Simulation summary

| Compound | Symmetry | Functional | Result |
|---|---|---|---|
| Pd2S | P63/mmc | r2SCAN | unit cell volume 95.49 Å³; number of atoms in the cell 6 |
| GaAl4N2P3 | I-4m2 | PBEsol | unit-cell volume (Z = 2) 313.7 Å³ |
| InSbTe4 | P-1 | HSE06+D3 | volume of the conventional unit cell 400.2 Å³; number of atoms in the cell 12; volume per atom 33.35 Å³ |
| BaAl2Si2 | Cmcm | r2SCAN | unit cell volume 479.2 Å³; number of formula units Z 4 |
| Cd4OS3 | Pmn21 | HSE06 | conventional cell volume (Z = 2) 367.4 Å³ |
| ZrTi2W | P4/mmm | SCAN | cell volume 71.77 Å³; number of formula units Z 1 |
| Heusler YPd2Sn | - | r2SCAN | cell volume V 307.8 Å³; number of atoms in the cell 16 |
| NbW2Ta | P4mm | PET-OMat-S (machine-learned potential) | conventional cell volume 68.47 Å³; number of formula units Z 1 |
| Au2ZnGeS4 | Pmn21 | r2SCAN | volume of the conventional unit cell (16 atoms) 349.4 Å³ |
| Cs2Cu2TiSe4 | P42/mcm | CHGNet 0.3.0 (machine-learned potential) | cell volume V 509.7 Å³; number of atoms in the cell 18; volume per atom 28.32 Å³ |
| Mo5SiB2 T2 phase | - | r2SCAN | volume of the unit cell 402.2 Å³; number of formula units Z 4; volume per atom 12.57 Å³ |
| InBr | Cmcm | PBE | cell volume V 273.5 Å³; number of atoms in the cell 8 |